Simulation summary

We ran r²SCAN+rVV10 on Ge7SiAs8Se8 [Fdd2] and found that its unit cell volume is 4975 Å³ and its number of formula units Z is 8. When Ta2AlC MAX phase [P6_3/mmc] is calculated with HSE06, the volume of the unit cell (Z = 2) is 114.0 Å³. When MnAlTi5TaO16 [Cmm2] is calculated with r²SCAN+U, the unit cell volume is 493.4 Å³, the number of formula units Z is 2 and the volume per atom is 10.28 Å³. When Li2Ca2NdYF12 [Pc] is calculated with r²SCAN0, the unit-cell volume (36 atoms) is 415.8 Å³. We ran PET-OMAD-S (machine-learned potential) on Hf3TiC4 [Pmmm] and found that its unit cell volume is 93.72 Å³ and its number of atoms in the cell is 8. We ran r²SCAN0 on Ra2BeF6 [I4/mmm] and found that its unit cell volume is 264.6 Å³ and its number of formula units Z is 2. We ran LDA on HgP2 [R3m] and found that its unit cell volume (hexagonal axes, 9 atoms) is 187.3 Å³ and its volume per atom is 20.81 Å³. We ran HSE06 on Ta5Pd [P-1] and found that its conventional cell volume is 105.0 Å³ and its number of atoms in the cell is 6. We ran PBEsol on La2P [I4/mmm] and found that its volume of the unit cell is 312.3 Å³ and its number of atoms in the cell is 12. When ZrSiO4 [P2_12_12] is calculated with rigid-ion Morse (force field), the unit-cell volume (Z = 2) is 126.4 Å³ and the volume per atom is 10.54 Å³. We ran LDA on AuAg2Sn3 [Cmmm] and found that its volume of the conventional unit cell is 245.0 Å³, its number of formula units Z is 2 and its volume per atom is 20.41 Å³. When InGa4PAs4 [R3m] is calculated with r2SCAN, the conventional cell volume (hexagonal axes) is 700.1 Å³ and the number of atoms in the cell is 30.